DFT results

HSE06+SOC gives electrons in CdO (space group R3m) a thermopower at 300 K for a doping level of 1e+18 cm⁻³ of -262 μV/K, a thermopower at 300 K for a doping level of 1e+19 cm⁻³ of -100 μV/K and a thermopower at 300 K for a doping level of 1e+20 cm⁻³ of -28 μV/K.
r²SCAN+SOC predicts that holes in Sr2IrTaO6 (space group C2/m) has a thermopower at 300 K for a doping level of 1e+18 cm⁻³ of 737 μV/K, a thermopower at 300 K for a doping level of 1e+19 cm⁻³ of 539 μV/K, a thermopower at 300 K for a doping level of 1e+20 cm⁻³ of 343 μV/K and a thermopower at 300 K for a doping level of 1e+21 cm⁻³ of 159 μV/K.
HSE06+SOC gives p-type transport in 2H-AlP a thermopower at 300 K for a doping level of 1e+18 cm⁻³ of 527 μV/K, a thermopower at 300 K for a doping level of 1e+19 cm⁻³ of 333 μV/K, a thermopower at 300 K for a doping level of 1e+20 cm⁻³ of 158 μV/K and a thermopower at 300 K for a doping level of 1e+21 cm⁻³ of 53 μV/K.
r²SCAN+SOC predicts that electrons in AlSnSe (space group R-3m) (remark: The undoped crystal's own electrons and holes change the coefficient by 10 μV/K or more up to 10²¹ per cm³ at 300 K, up to 10²¹ at 600 K and up to 10²¹ at 900 K, and the second set's often at heavier doping and lower temperature too. Those values, of which some even have their sign reversed, hang on the overlap, and on giving electrons and holes the same relaxation time. r2SCAN can close a real gap. HSE06 gives these bands no gap) has a thermopower at 300 K for a doping level of 1e+21 cm⁻³ of -41 μV/K.
r²SCAN+SOC gives p-type transport in NaSr2IO6 (space group P21/c) (remark: The holes are so heavy that they may hop rather than move in bands, which the calculation assumes) a thermopower at 300 K for a doping level of 1e+18 cm⁻³ of 786 μV/K, a thermopower at 300 K for a doping level of 1e+19 cm⁻³ of 588 μV/K, a thermopower at 300 K for a doping level of 1e+20 cm⁻³ of 390 μV/K and a thermopower at 300 K for a doping level of 1e+21 cm⁻³ of 196 μV/K.
HSE06+SOC gives mobile electrons in Ba2MgBiSb (space group Cmc21) a thermopower at 300 K for a doping level of 1e+18 cm⁻³ of -393 μV/K, a thermopower at 300 K for a doping level of 1e+19 cm⁻³ of -205 μV/K, a thermopower at 300 K for a doping level of 1e+20 cm⁻³ of -70 μV/K and a thermopower at 300 K for a doping level of 1e+21 cm⁻³ of -28 μV/K.
HSE06+SOC gives p-type transport in GeIr2Se5 (space group P2/m) a thermopower at 300 K for a doping level of 1e+18 cm⁻³ of 635 μV/K, a thermopower at 300 K for a doping level of 1e+19 cm⁻³ of 438 μV/K, a thermopower at 300 K for a doping level of 1e+20 cm⁻³ of 250 μV/K and a thermopower at 300 K for a doping level of 1e+21 cm⁻³ of 85 μV/K.
HSE06+SOC gives p-type transport in TlAsF6 (space group R-3) a thermopower at 300 K for a doping level of 1e+18 cm⁻³ of 781 μV/K, a thermopower at 300 K for a doping level of 1e+19 cm⁻³ of 582 μV/K, a thermopower at 300 K for a doping level of 1e+20 cm⁻³ of 384 μV/K and a thermopower at 300 K for a doping level of 1e+21 cm⁻³ of 187 μV/K.
r²SCAN+SOC predicts that p-type transport in trigonal BiPO4 has a thermopower at 300 K for a doping level of 1e+18 cm⁻³ of 708 μV/K, a thermopower at 300 K for a doping level of 1e+19 cm⁻³ of 509 μV/K, a thermopower at 300 K for a doping level of 1e+20 cm⁻³ of 313 μV/K and a thermopower at 300 K for a doping level of 1e+21 cm⁻³ of 128 μV/K.
r²SCAN+SOC gives mobile electrons in SrIn2N2 (space group P63/mmc) (remark: The undoped crystal's own electrons and holes change the coefficient by 10 μV/K or more up to 10¹⁸ per cm³ at 900 K, and the second set's often at heavier doping and lower temperature too. Those values hang on the gap, and on giving electrons and holes the same relaxation time. r2SCAN usually makes a gap too narrow. HSE06 gives these bands a gap of 1.12 eV) a thermopower at 300 K for a doping level of 1e+18 cm⁻³ of -225 μV/K, a thermopower at 300 K for a doping level of 1e+19 cm⁻³ of -79 μV/K and a thermopower at 300 K for a doping level of 1e+20 cm⁻³ of -21 μV/K.
r²SCAN+SOC predicts that holes in YAgTe2 (space group P-421m) (remark: The undoped crystal's own electrons and holes change the coefficient by 10 μV/K or more up to 10¹⁸ per cm³ at 900 K, and the second set's often at heavier doping and lower temperature too. Those values hang on the gap, and on giving electrons and holes the same relaxation time. r2SCAN usually makes a gap too narrow. HSE06 gives these bands a gap of 1.38 eV) has a thermopower at 300 K for a doping level of 1e+18 cm⁻³ of 433 μV/K, a thermopower at 300 K for a doping level of 1e+19 cm⁻³ of 248 μV/K, a thermopower at 300 K for a doping level of 1e+20 cm⁻³ of 104 μV/K and a thermopower at 300 K for a doping level of 1e+21 cm⁻³ of 37 μV/K.
HSE06+SOC predicts that mobile electrons in Pb2(HF2)(PF6)F2 (space group P-1) has a thermopower at 300 K for a doping level of 1e+18 cm⁻³ of -730 μV/K, a thermopower at 300 K for a doping level of 1e+19 cm⁻³ of -531 μV/K, a thermopower at 300 K for a doping level of 1e+20 cm⁻³ of -333 μV/K and a thermopower at 300 K for a doping level of 1e+21 cm⁻³ of -140 μV/K.
r²SCAN+SOC predicts that holes in C6H8AgN3O2 (space group P21) has a thermopower at 300 K for a doping level of 1e+18 cm⁻³ of 704 μV/K, a thermopower at 300 K for a doping level of 1e+19 cm⁻³ of 505 μV/K, a thermopower at 300 K for a doping level of 1e+20 cm⁻³ of 308 μV/K and a thermopower at 300 K for a doping level of 1e+21 cm⁻³ of 116 μV/K.
HSE06+SOC predicts that mobile electrons in β-NaGaO2 has a thermopower at 300 K for a doping level of 1e+18 cm⁻³ of -368 μV/K, a thermopower at 300 K for a doping level of 1e+19 cm⁻³ of -181 μV/K and a thermopower at 300 K for a doping level of 1e+20 cm⁻³ of -53 μV/K.
r²SCAN+SOC predicts that p-type transport in Cu2CrS4 (space group I-42m) (remark: The undoped crystal's own electrons and holes change the coefficient by 10 μV/K or more up to 10¹⁹ per cm³ at 600 K and up to 10²⁰ at 900 K, and the second set's often at heavier doping and lower temperature too. Those values hang on the gap, and on giving electrons and holes the same relaxation time. r2SCAN usually makes a gap too narrow. HSE06 gives these bands a gap of 1.15 eV) has a thermopower at 300 K for a doping level of 1e+18 cm⁻³ of 591 μV/K, a thermopower at 300 K for a doping level of 1e+19 cm⁻³ of 395 μV/K, a thermopower at 300 K for a doping level of 1e+20 cm⁻³ of 198 μV/K and a thermopower at 300 K for a doping level of 1e+21 cm⁻³ of 55 μV/K.
r²SCAN+SOC gives p-type transport in SrZrO3 (space group Imma) a thermopower at 300 K for a doping level of 1e+18 cm⁻³ of 737 μV/K, a thermopower at 300 K for a doping level of 1e+19 cm⁻³ of 539 μV/K, a thermopower at 300 K for a doping level of 1e+20 cm⁻³ of 345 μV/K and a thermopower at 300 K for a doping level of 1e+21 cm⁻³ of 173 μV/K.
HSE06+SOC gives mobile electrons in Ag3Ga3SiSe8 (space group P-4) a thermopower at 300 K for a doping level of 1e+18 cm⁻³ of -268 μV/K, a thermopower at 300 K for a doping level of 1e+19 cm⁻³ of -103 μV/K and a thermopower at 300 K for a doping level of 1e+20 cm⁻³ of -27 μV/K.
HSE06+SOC gives electrons in Bi3AsTe6 (space group R3m) a thermopower at 300 K for a doping level of 1e+18 cm⁻³ of -55 μV/K, a thermopower at 300 K for a doping level of 1e+19 cm⁻³ of -99 μV/K and a thermopower at 300 K for a doping level of 1e+20 cm⁻³ of -56 μV/K.
r²SCAN+SOC predicts that mobile electrons in Mg(AsF6)2 (space group P-1) has a thermopower at 300 K for a doping level of 1e+18 cm⁻³ of -484 μV/K, a thermopower at 300 K for a doping level of 1e+19 cm⁻³ of -288 μV/K, a thermopower at 300 K for a doping level of 1e+20 cm⁻³ of -117 μV/K and a thermopower at 300 K for a doping level of 1e+21 cm⁻³ of -27 μV/K.
r²SCAN+SOC gives p-type transport in Ca5Al2Sb6 (space group Pbam) (remark: The undoped crystal's own electrons and holes change the coefficient by 10 μV/K or more up to 10¹⁹ per cm³ at 600 K and up to 10²⁰ at 900 K, and the second set's often at heavier doping and lower temperature too. Those values hang on the gap, and on giving electrons and holes the same relaxation time. r2SCAN usually makes a gap too narrow. HSE06 gives these bands a gap of 0.55 eV) a thermopower at 300 K for a doping level of 1e+18 cm⁻³ of 513 μV/K, a thermopower at 300 K for a doping level of 1e+19 cm⁻³ of 321 μV/K, a thermopower at 300 K for a doping level of 1e+20 cm⁻³ of 141 μV/K and a thermopower at 300 K for a doping level of 1e+21 cm⁻³ of 8 μV/K.
r²SCAN+SOC gives mobile electrons in CaCu2O4 (space group Pmna) (remark: The undoped crystal's own electrons and holes change the coefficient by 10 μV/K or more up to 10¹⁸ per cm³ at 900 K, and the second set's often at heavier doping and lower temperature too. Those values hang on the gap, and on giving electrons and holes the same relaxation time. r2SCAN usually makes a gap too narrow) a thermopower at 300 K for a doping level of 1e+18 cm⁻³ of -698 μV/K, a thermopower at 300 K for a doping level of 1e+19 cm⁻³ of -500 μV/K, a thermopower at 300 K for a doping level of 1e+20 cm⁻³ of -305 μV/K and a thermopower at 300 K for a doping level of 1e+21 cm⁻³ of -129 μV/K.
HSE06+SOC gives mobile electrons in HfTi2Ni4As4 (space group Pm) a thermopower at 300 K for a doping level of 1e+18 cm⁻³ of -3 μV/K, a thermopower at 300 K for a doping level of 1e+19 cm⁻³ of -3 μV/K, a thermopower at 300 K for a doping level of 1e+20 cm⁻³ of -8 μV/K and a thermopower at 300 K for a doping level of 1e+21 cm⁻³ of -26 μV/K.
HSE06+SOC gives electrons in Sr6Te3SeS2 (space group C2/m) a thermopower at 300 K for a doping level of 1e+18 cm⁻³ of -486 μV/K, a thermopower at 300 K for a doping level of 1e+19 cm⁻³ of -291 μV/K, a thermopower at 300 K for a doping level of 1e+20 cm⁻³ of -118 μV/K and a thermopower at 300 K for a doping level of 1e+21 cm⁻³ of -25 μV/K.
r²SCAN+SOC predicts that holes in SrBiGaO4 (space group Cmcm) has a thermopower at 300 K for a doping level of 1e+18 cm⁻³ of 643 μV/K, a thermopower at 300 K for a doping level of 1e+19 cm⁻³ of 446 μV/K, a thermopower at 300 K for a doping level of 1e+20 cm⁻³ of 256 μV/K and a thermopower at 300 K for a doping level of 1e+21 cm⁻³ of 106 μV/K.
r²SCAN+SOC gives p-type transport in Rb2Se3 (space group Cmc21) (remark: The undoped crystal's own electrons and holes change the coefficient by 10 μV/K or more up to 10¹⁹ per cm³ at 900 K, and the second set's often at heavier doping and lower temperature too. Those values, of which some even have their sign reversed, hang on the gap, and on giving electrons and holes the same relaxation time. r2SCAN usually makes a gap too narrow. HSE06 gives these bands a gap of 1.55 eV) a thermopower at 300 K for a doping level of 1e+18 cm⁻³ of 652 μV/K, a thermopower at 300 K for a doping level of 1e+19 cm⁻³ of 454 μV/K, a thermopower at 300 K for a doping level of 1e+20 cm⁻³ of 258 μV/K and a thermopower at 300 K for a doping level of 1e+21 cm⁻³ of 80 μV/K.
r²SCAN+SOC gives mobile electrons in ZnAlAsSe (space group R3m) a thermopower at 300 K for a doping level of 1e+18 cm⁻³ of -250 μV/K, a thermopower at 300 K for a doping level of 1e+19 cm⁻³ of -92 μV/K and a thermopower at 300 K for a doping level of 1e+20 cm⁻³ of -42 μV/K.
r²SCAN+SOC predicts that p-type transport in Ca4GeS5 (space group I4) has a thermopower at 300 K for a doping level of 1e+18 cm⁻³ of 638 μV/K, a thermopower at 300 K for a doping level of 1e+19 cm⁻³ of 440 μV/K, a thermopower at 300 K for a doping level of 1e+20 cm⁻³ of 243 μV/K and a thermopower at 300 K for a doping level of 1e+21 cm⁻³ of 52 μV/K.
HSE06+SOC gives mobile electrons in NaIO3 (space group Pnma) a thermopower at 300 K for a doping level of 1e+18 cm⁻³ of -603 μV/K, a thermopower at 300 K for a doping level of 1e+19 cm⁻³ of -406 μV/K, a thermopower at 300 K for a doping level of 1e+20 cm⁻³ of -214 μV/K and a thermopower at 300 K for a doping level of 1e+21 cm⁻³ of -69 μV/K.
r²SCAN+SOC predicts that mobile electrons in Zr2N2Se (space group P63/mmc) (remark: The undoped crystal's own electrons and holes change the coefficient by 10 μV/K or more up to 10¹⁹ per cm³ at 900 K, and the second set's often at heavier doping and lower temperature too. Those values hang on the gap, and on giving electrons and holes the same relaxation time. r2SCAN usually makes a gap too narrow) has a thermopower at 300 K for a doping level of 1e+18 cm⁻³ of -450 μV/K, a thermopower at 300 K for a doping level of 1e+19 cm⁻³ of -257 μV/K, a thermopower at 300 K for a doping level of 1e+20 cm⁻³ of -94 μV/K and a thermopower at 300 K for a doping level of 1e+21 cm⁻³ of -25 μV/K.
r²SCAN+SOC predicts that p-type transport in AgCd2InSe4 (space group I-42m) (remark: The undoped crystal's own electrons and holes change the coefficient by 10 μV/K or more up to 10¹⁹ per cm³ at 900 K, and the second set's often at heavier doping and lower temperature too. Those values hang on the gap, and on giving electrons and holes the same relaxation time. r2SCAN usually makes a gap too narrow. HSE06 gives these bands a gap of 1.13 eV) has a thermopower at 300 K for a doping level of 1e+18 cm⁻³ of 468 μV/K, a thermopower at 300 K for a doping level of 1e+19 cm⁻³ of 282 μV/K, a thermopower at 300 K for a doping level of 1e+20 cm⁻³ of 140 μV/K and a thermopower at 300 K for a doping level of 1e+21 cm⁻³ of 56 μV/K.
r²SCAN+SOC gives electrons in MgZnTe2 (space group P3m1) a thermopower at 300 K for a doping level of 1e+18 cm⁻³ of -254 μV/K, a thermopower at 300 K for a doping level of 1e+19 cm⁻³ of -95 μV/K and a thermopower at 300 K for a doping level of 1e+20 cm⁻³ of -27 μV/K.
HSE06+SOC gives mobile electrons in ordered In0.5GaAl0.5S3 (space group C2/c) a thermopower at 300 K for a doping level of 1e+18 cm⁻³ of -302 μV/K, a thermopower at 300 K for a doping level of 1e+19 cm⁻³ of -145 μV/K, a thermopower at 300 K for a doping level of 1e+20 cm⁻³ of -70 μV/K and a thermopower at 300 K for a doping level of 1e+21 cm⁻³ of -31 μV/K.